Calculated properties

Crystal & Symmetry & Case & Theory & Remark & ΔE$_{f}$ [eV] \\
\hline
tetragonal La$_{3}$Ge$_{6}$N$_{11}$ & P4bm & neutral N vacancy, 2b position, fractional coordinates (0.5, 0, 0.11), nitrogen-rich conditions & r2SCAN & - & 1.6 \\
Cs2CoS2F & P-3m1 & neutral S vacancy, 24-atom cell, from the pure elements & r2SCAN & doubtful & 2.0 \\
triclinic GaIn$_{7}$P$_{3}$As$_{5}$ & P1 & neutral As on the In site (site 6 of 7), 32-atom simulation cell, with respect to the elemental phases & r²SCAN+D3(BJ)+SOC & - & 2.2 \\
srebrodolskite (dicalcium ferrite) & - & neutral Fe vacancy, under Fe-rich growth conditions, 4a site at x = 0, y = 0, z = 0 & r²SCAN+U & - & 5.7 \\
In7GaSe6S2 & P3m1 & neutral Ga-on-In antisite (site 7 of 7), 48-atom cell, from the pure elements & LDA & doubtful: it includes the strain energy of another functional's geometry & -0.1 \\
tetragonal InAg$_{2}$Rh & P4/mmm & neutral In on the Rh site, 32-atom simulation cell, with respect to the elemental phases & PBEsol & - & 1.4 \\
cubic PtEuSi & P2$_{1}$3 & neutral Eu on the Pt site, 24-atom simulation cell, with respect to the elemental phases & PET-OMat-S (machine-learned potential) & - & 3.3 \\
tetragonal Ag$_{2}$Sc & I4/mmm & neutral Sc vacancy, under scandium-rich conditions & r2SCAN & - & 2.6 \\
ScNi4Cu & F-43m & neutral Ni vacancy, 24-atom cell, from the pure elements & HSE06 & doubtful: it includes the strain energy of another functional's geometry & -0.8 \\
monoclinic CuAuCs$_{4}$As$_{2}$ & C2/m & neutral Cu on the Au site, 32-atom simulation cell, with respect to the elemental phases & r2SCAN & - & 0.8 \\
tetragonal Al$_{4}$GaRhSc & P4/mmm & neutral Rh vacancy, 28-atom simulation cell, with respect to the elemental phases & PET-OMAD-S (machine-learned potential) & - & 3.4 \\
triclinic Al$_{3}$Ga$_{4}$Ag & P$\bar{1}$ & neutral Ga vacancy (12-fold site), 32-atom simulation cell, with respect to the elemental phases & r2SCAN & doubtful: the cells may differ in a second way, such as a distortion that only some of them made, so their differences needn't come from the stated change & 0.2 \\
monoclinic Y$_{6}$C$_{3}$Se$_{2}$ & C2/m & neutral B interstitial defect, 33-atom simulation cell, with respect to the elemental phases & r2SCAN & - & 1.1 \\
trigonal Ta$_{3}$Ti$_{3}$C$_{4}$Si$_{2}$ & P$\bar{3}$m1 & neutral Ti on the Ta site (3-fold site), 48-atom simulation cell, with respect to the elemental phases & PBEsol & - & -0.7 \\
Sc2O & I41/amd & neutral O vacancy, O-rich & r2SCAN & - & 6.8 \\
NbTi2Mo2S10 & Cm & neutral Ti vacancy (site 2 of 2), 30-atom cell, from the pure elements & rVV10 & doubtful: the cell, or its vacuum, may be too small for this result & 5.3 \\
monoclinic ZnCd$_{5}$S$_{3}$Se$_{3}$ & Pm & neutral Cd vacancy (site 4 of 5), 24-atom simulation cell, with respect to the elemental phases & r²SCAN+D3(BJ)-ATM & - & 4.1 \\
orthorhombic Bi$_{2}$RhLa$_{5}$ & Pnma & neutral Rh vacancy, under rhodium-rich conditions & r²SCAN+rVV10 & - & 2.3 \\
tetragonal TiHfGe & P4/nmm & neutral Ti on the Ge site, 24-atom simulation cell, with respect to the elemental phases & r2SCAN & - & 3.6 \\
hexagonal Lu$_{5}$Ge$_{3}$C & P6$_{3}$/mcm & neutral Ge on the C site, 36-atom simulation cell, with respect to the elemental phases & r2SCAN & - & 0.3 \\
Zr6FeAl2 & P-62m & neutral Al vacancy, 27-atom cell, from the pure elements & PBEsol & - & 2.6 \\
monoclinic ordered Hg$_{0.375}$Zn$_{0.625}$Te & Cm & neutral Zn vacancy (site 1 of 4), 32-atom simulation cell, with respect to the elemental phases & optPBE-vdW & doubtful: it includes the strain energy of another functional's geometry & 1.7 \\
tetragonal TaZrN & P4/nmm & neutral N vacancy, under nitrogen-rich conditions & r2SCAN & - & 3.7 \\